compound  space group  case  theory  remark  result
Pb4Se5Sn  C2/m, No. 12  -  DFT (PBEsol)  -  lowest optical phonon at the zone centre (negative if imaginary) 41.59 cm⁻¹
Na2S4SnZn  I-42m, No. 121  -  DFT (PBEsol)  -  lowest optical phonon at the zone centre (negative if imaginary) 71.93 cm⁻¹; mean electronic relative permittivity 4.730; long-wavelength refractive index (mean over directions) 2.175
Al15Ge5La3O37  Cc, No. 9  -  DFT (PBEsol)  doubtful: the cell isn't fully relaxed  lowest optical phonon at the zone centre (negative if imaginary) 38.92 cm⁻¹
AlSb3W2  P-4m2, No. 115  -  MACE-MPA-0 (machine-learned potential)  -  lowest optical phonon at the zone centre (negative if imaginary) 75.12 cm⁻¹
Ba2O3Sr  Immm, No. 71  -  r2SCAN meta-GGA  -  lowest optical phonon at the zone centre (negative if imaginary) 73.49 cm⁻¹; mean electronic relative permittivity 3.794; long-wavelength refractive index (mean over directions) 1.948
S6Te2Zr  C2/m, No. 12  -3% biaxial strain in the (001) plane, other dimensions held  r²SCAN+D3(BJ)  -  lowest optical phonon at the zone centre (negative if imaginary) 15.11 cm⁻¹
Ta4NiIr7  C2/m  -2% biaxial strain in the (001) plane  DFT (PBEsol)  -  lowest optical phonon at the zone centre (negative if imaginary) 58.19 cm⁻¹
As2BiGaIn2  Cm, No. 8  -  DFT (PBEsol)  metallic, and in good metals electrons carry most of the heat; the lattice part leaves out scattering by electrons, so may be too high  lowest optical phonon at the zone centre (negative if imaginary) 28.68 cm⁻¹; mean lattice thermal conductivity at 300 K 4.451 W/(m K); mean lattice thermal conductivity at 300 K with a single isotope of each element 4.457 W/(m K)
Al4Ge  I4/m, No. 87  -  DFT-LDA  -  lowest optical phonon at the zone centre (negative if imaginary) 107.3 cm⁻¹
MgGa2Ge  P4/mmm  -  DFT (PBEsol)  -  lowest optical phonon at the zone centre (negative if imaginary) 65.62 cm⁻¹
Cd2HgSTe2  C2, No. 5  -  r2SCAN meta-GGA  -  lowest optical phonon at the zone centre (negative if imaginary) 27.17 cm⁻¹
CuInS4Si  I-4, No. 82  +1% biaxial strain in the (001) plane  r²SCAN+D4  -  lowest optical phonon at the zone centre (negative if imaginary) 84.85 cm⁻¹; mean electronic relative permittivity 6.248; long-wavelength refractive index (mean over directions) 2.499
methane  I-43m, No. 217  -  PET-MAD-S 1.6+D3(BJ) (machine-learned potential)  -  lowest optical phonon at the zone centre (negative if imaginary) 164.8 cm⁻¹
ordered PdIn0.5Ga0.5  P4/mmm, No. 123  -  N12  -  lowest optical phonon at the zone centre (negative if imaginary) 96.75 cm⁻¹
Ir5Pt3  P4/mmm, No. 123  at 5 GPa  HSE06 hybrid DFT  -  lowest optical phonon at the zone centre (negative if imaginary) 51.50 cm⁻¹
In2O6SiZn  R-3, No. 148  -  PET-OMat-S+D3(BJ) (machine-learned potential)  -  lowest optical phonon at the zone centre (negative if imaginary) 115.8 cm⁻¹; mean lattice thermal conductivity at 300 K 3.350 W/(m K); lattice thermal conductivity across the c axis at 300 K 3.141 W/(m K); lattice thermal conductivity along the c axis at 300 K 3.770 W/(m K); mean lattice thermal conductivity at 300 K with a single isotope of each element 3.358 W/(m K)